formula & symmetry & theory & result \\
\hline
gamma-zirconium phosphate (Zr(H$_{2}$PO$_{4}$)(PO$_{4}$)·2H$_{2}$O) & - & r²SCAN+rVV10 & elastic constant C$_{44}$ 4.2 GPa; elastic constant C$_{55}$ 10.3 GPa; elastic constant C$_{66}$ 13.8 GPa; elastic constant C$_{15}$ 3.7 GPa; elastic constant C$_{25}$ 6.9 GPa; elastic constant C$_{35}$ 1.1 GPa \\
AuAsS & Pca21 & r²SCAN+rVV10 & elastic constant C$_{44}$ 44.1 GPa; elastic constant C$_{55}$ 8.4 GPa; elastic constant C$_{66}$ 5.1 GPa \\